Crystal & Space group & Theory & Result \\
\hline
CdSn2O3 & C2/m & r2SCAN+D3(BJ)-ATM & unit cell volume 419.8 Å³; number of atoms in the cell 24 \\
trigonal ordered Ga₀.₅Al₀.₅N & P3m1, No. 156 & PET-OMAD-S (machine-learned potential) & unit cell volume (4 atoms) 43.72 Å³ \\
trigonal BaSi₂ & P3̄m1, No. 164 & DFT (PBEsol) & unit cell volume 73.90 Å³; number of atoms in the cell 3 \\
monoclinic Al₂CuHf & C2/m, No. 12 & hybrid DFT (HSE06) & unit cell volume (Z = 2) 128.9 Å³; volume per atom 16.11 Å³ \\